{"formula": "Co2Ni2GeSi", "sg": "P4mm", "xc": "PBEsol+DMFT", "electronic heat capacity coefficient [mJ/(mol K²)]": 24.192}
{"formula": "hafnium niobium phosphide HfNb3P4", "sg": "Pm-3m", "xc": "PBEsol+DMFT", "electronic heat capacity coefficient [mJ/(mol K²)]": 13.184}
{"formula": "Co3Ni", "sg": "Pmmn", "xc": "PBEsol+DMFT", "electronic heat capacity coefficient [mJ/(mol K²)]": 80.48}
{"formula": "Hf2NbMn3", "sg": "P4/mmm", "xc": "PBEsol+DMFT", "electronic heat capacity coefficient [mJ/(mol K²)]": 24.780}
{"formula": "MgYNi2Si2", "sg": "P-3m1", "xc": "PBEsol+DMFT", "electronic heat capacity coefficient [mJ/(mol K²)]": 7.530}
{"formula": "cobalt platinum germanide Co6PtGe4", "sg": "P3m1", "case": "-3% (0001) biaxial strain", "xc": "PBEsol+DMFT", "electronic heat capacity coefficient [mJ/(mol K²)]": 53.78}
{"formula": "intermetallic TiIrPtNi", "sg": "Pmmm", "xc": "PBEsol+DMFT", "electronic heat capacity coefficient [mJ/(mol K²)]": 11.604}
{"formula": "intermetallic VPtGa", "sg": "Cmcm", "xc": "PBEsol+DMFT", "electronic heat capacity coefficient [mJ/(mol K²)]": 15.939}